Simulation summary

r2SCAN+rVV10 run on tetragonal InGa3Sb4 (space group P-421m, no. 113) finished: volume of the unit cell = 955.8 Å³, number of atoms in the cell = 32
r²SCAN run on orthorhombic NiRhSi (space group Pnma, no. 62) finished: cell volume V = 143.0 Å³, number of formula units Z = 4
SevenNet-0 (machine-learned potential) run on tetragonal MgTiO3 (space group I4/mcm, no. 140) finished: volume of the unit cell = 214.2 Å³, number of formula units Z = 4
Stillinger-Weber (force field) run on trigonal CdZnSeTe (space group P3m1, no. 156) finished: unit-cell volume (4 atoms) = 112.3 Å³